r²SCAN+rVV10 run on Cu3NpCl8 (copper neptunium chloride) (space group P-1, No. 2) finished: Fermi-level density of states g(EF) in the presence of SOC = 0.48 per eV per atom
DFT-r2SCAN run on CuAu4Ga2 (space group R-3m) finished: Fermi-level density of states g(EF) in the presence of SOC = 0.31 per eV per atom
r²SCAN+rVV10 run on AuIn2Te (gold indium telluride) (space group R-3m, No. 166) finished: Fermi-level density of states g(EF) in the presence of SOC = 0.38 per eV per atom
DFT-r2SCAN run on Er-Hg compound ErHg2 (space group P6/mmm, No. 191) (remark: 4f levels left out) finished: Fermi-level density of states g(EF) in the presence of SOC = 0.50 per eV per atom
DFT-r2SCAN run on Sc-Mg-Au compound ScMg5Au6 (space group Immm, No. 71) finished: Fermi-level density of states g(EF) in the presence of SOC = 0.35 per eV per atom
r²SCAN+rVV10 run on Na-Pb-Bi compound NaPbBi (space group Cmc21, No. 36) finished: Fermi-level density of states g(EF) in the presence of SOC = 0.23 per eV per atom
DFT-r2SCAN run on TaHfCAs (space group P63mc, No. 186) finished: Fermi-level density of states g(EF) in the presence of SOC = 0.12 per eV per atom
DFT-r2SCAN run on SrIrSi (strontium iridium silicide) (space group P213, No. 198) finished: Fermi-level density of states g(EF) in the presence of SOC = 0.69 per eV per atom
DFT-r2SCAN run on Y-Mg-Cu-Au compound YMgCuAu (space group F-43m, No. 216) finished: Fermi-level density of states g(EF) in the presence of SOC = 0.55 per eV per atom
DFT-r2SCAN run on Zn3Pt2RhZrY2 (space group Amm2, No. 38) finished: Fermi-level density of states g(EF) in the presence of SOC = 0.60 per eV per atom, cohesive energy with SOC = 4.62 eV/atom
r²SCAN+U+rVV10 run on K3Mn2I8 (potassium manganese iodide) (space group R-3m, No. 166) finished: Fermi-level density of states g(EF) in the presence of SOC = 0.42 per eV per atom
DFT-r2SCAN run on La-Ir-In compound La8Ir2In (space group C2/m, No. 12) finished: Fermi-level density of states g(EF) in the presence of SOC = 0.97 per eV per atom
r²SCAN+rVV10 run on Y3Sb2Se (space group P-3m1, No. 164) finished: Fermi-level density of states g(EF) in the presence of SOC = 0.28 per eV per atom
DFT-r2SCAN run on V-Au-Al compound V2AuAl (space group I4/mmm, No. 139) finished: Fermi-level density of states g(EF) in the presence of SOC = 0.49 per eV per atom
DFT-r2SCAN run on Hf3FeRh2GaAl2 (space group Imm2) finished: Fermi-level density of states g(EF) in the presence of SOC = 0.41 per eV per atom
DFT-r2SCAN run on La-Rh-Pd-Sn compound La2RhPd3Sn2 (space group P3m1, No. 156) finished: Fermi-level density of states g(EF) in the presence of SOC = 0.61 per eV per atom
DFT-r2SCAN run on CoPtGe2 (cobalt platinum germanide) (space group Pmc21, No. 26) finished: Fermi-level density of states g(EF) in the presence of SOC = 0.17 per eV per atom
DFT-r2SCAN run on Pd2Pt4In2B (palladium platinum indium boride) (space group I4/mmm, No. 139) finished: Fermi-level density of states g(EF) in the presence of SOC = 0.29 per eV per atom
DFT-r2SCAN run on Ti-Pd-Sn compound Ti5Pd6Sn (space group Immm, No. 71) finished: Fermi-level density of states g(EF) in the presence of SOC = 0.72 per eV per atom
r²SCAN+rVV10 run on Ba4BiI3 (space group P2/c) finished: Fermi-level density of states g(EF) in the presence of SOC = 0.49 per eV per atom
DFT-r2SCAN run on Hf-Ta-Cr-Al compound HfTa2Cr8Al (space group P3m1, No. 156) finished: Fermi-level density of states g(EF) in the presence of SOC = 0.63 per eV per atom, cohesive energy with SOC = 4.29 eV/atom
DFT-r2SCAN run on Ba-Rh-Sn compound BaRh2Sn2 (space group I4/mmm, No. 139) finished: Fermi-level density of states g(EF) in the presence of SOC = 0.34 per eV per atom
DFT-r2SCAN run on Zr2SnGeTe2 (space group P-4m2) finished: Fermi-level density of states g(EF) in the presence of SOC = 0.16 per eV per atom
DFT-r2SCAN run on Ba-Ir-Sn compound BaIr3Sn2 (space group P6/mmm, No. 191) finished: Fermi-level density of states g(EF) in the presence of SOC = 0.35 per eV per atom
DFT-r2SCAN run on Sc-Au-Al compound Sc3Au4Al7 (space group C2/m, No. 12) finished: Fermi-level density of states g(EF) in the presence of SOC = 0.32 per eV per atom
DFT-r2SCAN run on NiPt2Si2 (space group P-1) finished: Fermi-level density of states g(EF) in the presence of SOC = 0.45 per eV per atom, cohesive energy with SOC = 5.38 eV/atom
DFT-r2SCAN run on Nd-Au-Sn compound Nd3Au6Sn5 (space group Pmmn, No. 59) finished: Fermi-level density of states g(EF) in the presence of SOC = 0.35 per eV per atom
DFT-r2SCAN run on Mo-Pd-Pt compound MoPd3Pt3 (space group P63/m, No. 176) finished: Fermi-level density of states g(EF) in the presence of SOC = 0.64 per eV per atom
DFT-r2SCAN run on PtCa2Ge2Si (space group Fmmm, No. 69) finished: Fermi-level density of states g(EF) in the presence of SOC = 0.33 per eV per atom
r²SCAN+rVV10 run on BiSbPo3 (space group R3m) finished: Fermi-level density of states g(EF) in the presence of SOC = 0.05 per eV per atom
DFT-r2SCAN run on Y-Ni-Ir compound YNi2Ir3 (space group P6/mmm, No. 191) finished: Fermi-level density of states g(EF) in the presence of SOC = 0.78 per eV per atom, cohesive energy with SOC = 5.85 eV/atom
r²SCAN+rVV10 run on Sr3Ag2Sb3 (strontium silver antimonide) (space group Cmcm, No. 63) finished: Fermi-level density of states g(EF) in the presence of SOC = 0.27 per eV per atom